Simulation summary

Within DFT-PBEsol, MgCuSb in P6$_{3}$/mmc is found to have a volume of the unit cell (Z = 2) of 120.1 Å³ and a volume per atom of 20.02 Å³.
Within PET-OMAD-S (machine-learned potential), Lu$_{2}$Sc$_{4}$Al$_{2}$N in I4/mmm is found to have a volume of the unit cell of 356.6 Å³ and a number of formula units Z of 2.
ScHfPd$_{2}$ in P4/mmm was studied in DFT-r2SCAN, where its volume of the unit cell (Z = 1) equals 72.08 Å³ and its volume per atom equals 18.02 Å³.
Within r2SCAN+rVV10, Li$_{2}$HgSiTe$_{4}$ in I$\bar{4}$2m is found to have a volume of the unit cell (Z = 2) of 479.0 Å³ and a volume per atom of 29.94 Å³.
Within DFT-PBEsol, CePd2Si2 in I4/mmm is found to have a volume of the unit cell (10 atoms) of 170.5 Å³.
Within PET-OMat-S (machine-learned potential), TiCr$_{2}$RuC$_{2}$ in P6$_{3}$/mmc is found to have a volume of the unit cell of 127.0 Å³ and a number of formula units Z of 2.
Within DFT (LDA), Pd in Fm-3m is found to have a volume of the unit cell of 56.27 Å³ and a number of atoms in the cell of 4.
Within DFT-PBEsol, LaLuY$_{2}$O$_{6}$ in Pm is found to have a volume of the unit cell (10 atoms) of 137.6 Å³.
Within HSEsol, Hf$_{2}$RePt in Cmmm is found to have a volume of the unit cell (8 atoms) of 138.9 Å³.
Y2Al2Ge3 in C2/m was studied in DFT-r2SCAN, where its volume of the unit cell equals 596.4 Å³ and its number of formula units Z equals 4.
Within DFT-PBEsol, Ta3WN4 in P-6m2 is found to have a volume of the unit cell of 83.75 Å³, a number of formula units Z of 1 and a volume per atom of 10.47 Å³.
Within PET-OMat-S (machine-learned potential), La$_{2}$PdNiSb$_{2}$ in P$\bar{6}$m2 is found to have a volume of the unit cell of 148.7 Å³, a number of atoms in the cell of 6 and a volume per atom of 24.79 Å³.
Ga$_{2}$ScB$_{3}$As$_{6}$ in P3m1 was studied in rev-vdW-DF2, where its volume of the unit cell (Z = 1) equals 205.3 Å³ and its volume per atom equals 17.10 Å³.
Ba$_{2}$CrUO$_{6}$ in Fm$\bar{3}$m was studied in DFT-r2SCAN, where its volume of the unit cell (40 atoms) equals 574.8 Å³.
AuCu3-type LuPt$_{3}$ was studied in DFT-r2SCAN, where its volume of the unit cell (4 atoms) equals 66.87 Å³.
Within DFT-PBEsol, GaInAlN3 in C2/m is found to have a volume of the unit cell of 242.1 Å³ and a number of formula units Z of 4.
Within RPBE, CuAu-ordered In$_{0.5}$Ga$_{0.5}$Sb is found to have a volume of the unit cell of 137.5 Å³ and a number of atoms in the cell of 4.
YTi$_{2}$N in Cmmm was studied in DFT-r2SCAN, where its volume of the unit cell equals 133.2 Å³, its number of atoms in the cell equals 8 and its volume per atom equals 16.65 Å³.
Within PBE+D3(BJ), HfZr$_{3}$Se$_{8}$ in P$\bar{3}$m1 is found to have a volume of the unit cell of 292.1 Å³ and a number of formula units Z of 1.
La$_{2}$Zr$_{2}$S$_{7}$ in Fd$\bar{3}$m was studied in DFT-PBEsol, where its volume of the unit cell (88 atoms) equals 2117 Å³.
Ba$_{4}$Te$_{3}$ in I$\bar{4}$3d was studied in r2SCAN+rVV10, where its volume of the unit cell (28 atoms) equals 1106 Å³.
Within PET-OMAD-S (machine-learned potential), Hg$_{3}$SeTe$_{2}$ in I$\bar{4}$m2 is found to have a volume of the unit cell of 391.9 Å³ and a number of atoms in the cell of 12.
HfAuNiCu in Pmmm was studied in DFT-PBEsol, where its volume of the unit cell (4 atoms) equals 59.43 Å³.
Cd$_{3}$In$_{2}$S$_{6}$ in R3 was studied in r2SCAN+rVV10, where its volume of the unit cell (hexagonal axes, 33 atoms) equals 847.4 Å³.